* Cr2SnSe5 (space group P-6m2): r2SCAN+rVV10 conventional cell volume (Z = 1) 178.0 Å³